W<sub>3</sub>Ni<sub>2</sub>Ir<sub>3</sub> in #38 was studied in r2SCAN meta-GGA, where its volume of the conventional unit cell (Z = 2) equals 221.9 Å³ and its volume per atom equals 13.87 Å³. C<sub>2</sub>H<sub>3</sub>O<sub>2</sub>Cl in #4 was studied in r2SCAN+D4, where its volume of the conventional unit cell (16 atoms) equals 209.1 Å³ and its volume per atom equals 13.07 Å³. zinc-blende SiGe in F-43m was studied in r2SCAN meta-GGA, where its volume of the conventional unit cell equals 170.5 Å³ and its number of formula units Z equals 4. Nb<sub>8</sub>CuNi<sub>3</sub>Al<sub>12</sub> in #166 was studied in BEEF-vdW, where its volume of the conventional unit cell (hexagonal axes, 72 atoms) equals 1090 Å³. Within PET-OMat-S (machine-learned potential), LiGaO<sub>2</sub> (lithium gallate) in #141 is found to have a volume of the conventional unit cell (16 atoms) of 144.8 Å³ and a volume per atom of 9.048 Å³. NiCoSi4 in R-3m was studied in DFT (PBE), where its volume of the conventional unit cell (hexagonal axes, 18 atoms) equals 235.3 Å³. KPd<sub>4</sub>S<sub>8</sub> in #2 was studied in r2SCAN meta-GGA, where its volume of the conventional unit cell equals 346.3 Å³ and its number of atoms in the cell equals 13. Within DFT (PBEsol), NbAg in #194 is found to have a volume of the conventional unit cell of 78.64 Å³ and a number of atoms in the cell of 4. hcp copper was studied in PBE+D3, where its volume of the conventional unit cell (2 atoms) equals 22.58 Å³. Ga<sub>2</sub>InN<sub>3</sub> in #119 was studied in r2SCAN meta-GGA, where its volume of the conventional unit cell (12 atoms) equals 152.8 Å³. Within PET-OMat-S (machine-learned potential), TaTiO<sub>4</sub> in #47 is found to have a volume of the conventional unit cell of 137.6 Å³ and a number of atoms in the cell of 12. TiVO<sub>4</sub> in #31 was studied in MACE-MPA-0+D3(BJ) (machine-learned potential), where its volume of the conventional unit cell (Z = 2) equals 137.4 Å³.